Simulation summary

Calculations on La3O4I [P4/mmm] with r²SCAN+rVV10 yield a net moment per formula unit of 0.00 μB.
Calculations on Nb3VO8 [C2/m] with GGA-PBEsol (remark: another spin order may be lower) yield a magnetic moment of 1.88 μB per formula unit.
Calculations on VMoC [Pca21] with r²SCAN yield a total magnetic moment of 0.00 μB per formula unit.
With GGA-PBEsol, we obtain for Fe2Co2Au3 [I4mm] (remark: another spin order may be lower) a net moment per formula unit of 9.41 μB.
With r²SCAN, we obtain for Cu14ZnB22O33 [Cm] a net magnetic moment of 0.00 μB per formula unit.
With r²SCAN+U, we obtain for Ca3V2O7 [Cmc21] a net magnetic moment of 0.00 μB/formula unit.
Calculations on Bi3Ta12MoO36 [P1] with r²SCAN (remark: the magnetic order is undecided) yield a total magnetic moment per formula unit of 3.00 μB.
Calculations on Ba2PrOsO6 [C2/m] with r²SCAN (remark: 4f moments left out) yield a magnetic moment of 0.00 μB per formula unit.
With r²SCAN, we obtain for Rb2Ni2CoS4 [Fmmm] a net moment per formula unit of 1.00 μB.
With r²SCAN, we obtain for EuOsB4 [Cmmm] a total spin moment of 6.29 μB/formula unit.
With r²SCAN+rVV10, we obtain for PrClF2 [R-3m] (remark: 4f moments left out) a magnetic moment of 0.00 μB/formula unit.
With r²SCAN+U, we obtain for Mn4F11 [P1] a net moment of 17.00 μB per formula unit.
With TASK, we obtain for Na2IrO4 [C2/m] (remark: another spin order may be lower) a magnetic moment of 1.00 μB per formula unit.
With HSE, we obtain for cubic perovskite KUO3 a net magnetic moment of 0.00 μB/formula unit.
Calculations on SmErCl6 [P-6] with r²SCAN (remark: 4f moments left out) yield a magnetic moment per formula unit of 0.00 μB.
Calculations on TlPbCuAs2S5 [P-1] with r²SCAN yield a total magnetic moment of 0.00 μB/formula unit.